Simulation summary

Measurements on SiO2 (amorphous) find an electron mass of 0.5 m_e (film, tunnelling effective mass, thermally grown thin oxide, Fowler-Nordheim tunnelling). Within r2SCAN meta-GGA, hexagonal silica (SiO2) in P6522 is found to have an electron mass m* in the basal (ab) plane of 0.63 m₀ and an electron effective mass along the c axis of 0.62 m₀. trigonal Nb4Mn6MgO18 in P3 was studied in r2SCAN+U, where its electron mass m* in the basal (ab) plane equals 5.5 m₀. Within r2SCAN+U+rVV10, monoclinic Mn2KCl6 in C2/m is found to have an electron effective mass along [010] of 3.4 m₀, a conduction-band effective mass 4° off the bc-plane normal of 6.4 m₀ and a me* at 4° from c of 17 m₀. Within r2SCAN meta-GGA, monoclinic BaPtS2O8 in C2/m is found to have an electron effective mass along [010] of 0.81 m₀. Ba2Cr2Ti4O13 in C2/m was studied in r2SCAN+U, where its electron effective mass along [010] equals 2.4 m₀. Within r2SCAN meta-GGA, rhombohedral Rb3B12H12At in R-3m is found to have an electron mass m* in the basal (ab) plane of 0.38 m₀ and an electron effective mass along the c axis of 0.47 m₀. trigonal TaAl3Sr3Si2O14 in P321 was studied in r2SCAN meta-GGA, where its electron mass m* in the basal (ab) plane equals 20 m₀ and its electron effective mass along the c axis equals 1.3 m₀. Within r2SCAN+rVV10, claudetite II (arsenic(III) oxide) is found to have a conduction-band effective mass at 10° from the a axis of 0.62 m₀, an electron effective mass along [010] of 1.1 m₀ and an electron effective mass along a direction 10° from the reciprocal axis c* of 2.4 m₀. monoclinic ZrAg2BaF8 in P2/m was studied in r2SCAN meta-GGA, where its electron effective mass along a direction 9° from the reciprocal axis c* equals 0.60 m₀, its electron effective mass along [010] equals 0.62 m₀ and its conduction-band effective mass at 9° from the a axis equals 0.68 m₀. Within r2SCAN meta-GGA, Rb2Rh2US6 in C2/m is found to have a conduction-band effective mass at 7° from the a axis of 0.91 m₀, an electron effective mass along [010] of 1.3 m₀ and an electron effective mass along a direction 7° from the reciprocal axis c* of 3.6 m₀. Within r2SCAN+U, triclinic Ni2MnV3P6O24 in P1 is found to have an electron effective mass me* at 13° to [01−1] of 8.8 m₀, a conduction-band effective mass 17° off the bc-plane normal of 17 m₀ and an electron effective mass me* at 10° to [011] of 35 m₀. monoclinic AuSbSe3 in C2/m was studied in r2SCAN+rVV10, where its electron effective mass along [010] equals 0.48 m₀, its me* at 3° from c equals 0.58 m₀ and its conduction-band effective mass 3° off the bc-plane normal equals 1.4 m₀. orthorhombic CsAsH2 in Pmmn was studied in r2SCAN+rVV10, where its electron effective mass along the c axis equals 0.44 m₀, its effective electron mass in the a direction equals 0.56 m₀ and its electron effective mass along [010] equals 1.3 m₀. tetragonal zinc aluminum selenide (ZnAl2Se4) in I-42m was studied in r2SCAN meta-GGA, where its electron mass m* in the basal (ab) plane equals 0.21 m₀ and its electron effective mass along the c axis equals 0.24 m₀. Within r2SCAN meta-GGA, NaGeO(PO4) in C2/c is found to have a me* at 6° from c of 0.48 m₀, an electron effective mass along [010] of 0.59 m₀ and a conduction-band effective mass 6° off the bc-plane normal of 0.68 m₀. Within r2SCAN+U, monoclinic WLaSr2O6 in C2/m is found to have a conduction-band effective mass 5° off the bc-plane normal of 0.84 m₀ and a conduction-band effective mass normal to that direction of 1.5 m₀. Within r2SCAN+rVV10, C8H12CuN6O4 in P-1 is found to have an effective electron mass in the a direction of 9.7 m₀. Within r2SCAN+rVV10, rhombohedral C8H2Mn2O6 in R-3 is found to have an electron mass m* in the basal (ab) plane of 28 m₀ and an electron effective mass along the c axis of 17 m₀. Within r2SCAN meta-GGA, orthorhombic CuAg2HF6 in Pmn21 is found to have an effective electron mass in the a direction of 1.6 m₀, an electron effective mass along [010] of 6.0 m₀ and an electron effective mass along the c axis of 38 m₀. Within r2SCAN meta-GGA, 2H-silver aluminate is found to have an electron mass m* in the basal (ab) plane of 1.1 m₀ and an electron effective mass along the c axis of 0.27 m₀. K2HgGeCl6 in R3 was studied in r2SCAN+rVV10, where its electron mass m* in the basal (ab) plane equals 0.33 m₀ and its electron effective mass along the c axis equals 0.43 m₀. monoclinic RbCs5H6 in C2/m was studied in r2SCAN+rVV10, where its electron effective mass along a direction 12° from the reciprocal axis c* equals 0.47 m₀, its conduction-band effective mass at 12° from the a axis equals 0.49 m₀ and its electron effective mass along [010] equals 0.50 m₀. Within r2SCAN meta-GGA, orthorhombic CaCrO4·H2O in Pbca is found to have an effective electron mass in the a direction of 9.8 m₀, an electron effective mass along [010] of 12 m₀ and an electron effective mass along the c axis of 23 m₀. Within r2SCAN meta-GGA, trigonal OsNpNaO6 in P-31c is found to have an electron mass m* in the basal (ab) plane of 6.3 m₀.